Computed values

formula, space group, case, method, remark, result
BaSr2Zn2, No. 15, -, DFT (r2SCAN), -, elastic constant (C46) -2.9 GPa
CaSn2O3, No. 62, "sheet, 2L", SevenNet-0+D3(BJ) (machine-learned potential), -, cleavage energy 0.31 J/m2
PbCdMnF6, P-31c, -, r2SCAN+U, -, site moments (Mn) 4.27 μB
Ag2Ga2Te3Se, No. 5, -, r2SCAN+rVV10, -, mean on site force constant (Ag) 52 N/m; mean on site force constant (Ga) 130 N/m; mean on site force constant (Te) 122 N/m; mean on site force constant (Se) 123 N/m
Fe2(HPO3)3, No. 176, for T = 600 K, r2SCAN+U, -, lattice thermal conductivity within one 100 nm grain (a) 0.87 W/(m K); lattice thermal conductivity within one 100 nm grain (b) 0.87 W/(m K)
SrLaInO4, No. 29, strontium vacancy, r2SCAN with HSE06 band edges, -, emission width at 300 K (electron capture at charge -1) 0.67 eV
YNiAl3, No. 62, -, DFT (r2SCAN), -, permittivity at 633 nm (ε1) -0.23; permittivity at 633 nm (ε2) 19
Pd3Pt2Al, No. 65, -, DFT (r2SCAN), -, colour CIELAB (L*) 85; colour CIELAB (a*) 1; colour CIELAB (b*) 4; colour CIELAB (C*) 4
Bi6ScNb3O18, No. 1, -, DFT (r2SCAN), -, bulk over shear modulus 1.39; longitudinal sound speed 4.13 km/s; transverse sound speed 2.50 km/s; mean sound speed 2.76 km/s; Debye temperature 341 K; minimum lattice thermal conductivity 0.87 W/(m K)
ScAu2Sn, Fm-3m, 197Au Mössbauer spectrum, DFT (r2SCAN), -, quadrupole splitting (Au) 0.00 mm/s
ZrNb3O6, R-3, "(10-11) surface, ending in O over O and ZrNb, from the bulk band edges", DFT (r2SCAN), -, surface electron affinity 3.04 eV
Sr2Ti6O11N2, No. 8, -, DFT (r2SCAN), -, volume 12.5 Å³/atom
Mg11Mn8Fe2Ge8VO40, No. 166, -, r2SCAN+U, -, formation energy -2.35 eV/atom
Co2MnTe3, No. 11, -, hybrid DFT (HSE06), -, calculated band gap 0.00 eV
rock-salt InSe, -, "+3% [001] uniaxial strain, lateral dimensions fixed", r2SCAN-L, -, "density of states within about 0.2 eV of the Fermi level 0.493 states/eV per atom; mean Fermi velocity 8.044 10⁵ m/s; energy relative to the unstrained cell 4.135 meV/atom; uniaxial stress, positive in tension 1.476 GPa"
chalcopyrite AgGaS2, No. 122, "platinum-for-silver substitution, 1/8 substitution", DFT (r2SCAN), -, net spin moment of the cell 0.998 μB; largest spin moment on one atom 0.534 μB
Mg2CdZnS4, No. 121, -, DFT (r2SCAN), -, mean on site force constant (Mg) 114 N/m; mean on site force constant (Cd) 97 N/m; mean on site force constant (Zn) 105 N/m; mean on site force constant (S) 134 N/m
Zr4TaAl3, No. 140, -, DFT (r2SCAN), -, mean Bader charge (Zr) 0.96 e; mean Bader charge (Ta) -0.40 e; mean Bader charge (Al) -1.15 e
Co4Ti3Ni, No. 229, -, PBEsol+DMFT, -, largest lasting moment of a d shell in the paramagnet 0.277 μB; largest instantaneous moment of a d shell 1.616 μB; mass enhancement of the quasiparticles 1.590
LaMg2Au4Zn, No. 166, -, DFT (r2SCAN), -, width of hyperbolic range 0.00 eV; mean interband ε2 from 800 to 2500 nm 39
NaUO3Cl, No. 11, -, r2SCAN shifted to the HSE06 gap + SOC, -, refractive index at long wavelengths 1.88; electronic permittivity 3.55; refractive index at 589 nm 1.95; birefringence at long wavelengths 0.117; birefringence at 589 nm 0.145; Abbe number 18
NaLuO2, No. 166, -, DFT (r2SCAN), -, lattice thermal conductivity in its best direction at 300 K by the Boltzmann equation in r2SCAN 13.82 W/(m K)
W2Ru5AlB2, No. 127, -, DFT (r2SCAN), -, nearest neighbours (Ru–B) 2.13 Å; nearest neighbours (Ru–Al) 2.54 Å; nearest neighbours (W–B) 2.56 Å
diamond-cubic Ge, Fd-3m, "Zr on Ge's site, in the growth that favours it most", r2SCAN with HSE06 band edges, further charges may be stable, formation energy with Fermi level at valence band top (charge -1) 4.29 eV; formation energy with Fermi level at valence band top (charge -2) 5.20 eV; formation energy with Fermi level at valence band top (charge -3) 6.23 eV; formation energy with Fermi level at valence band top (charge -4) 7.48 eV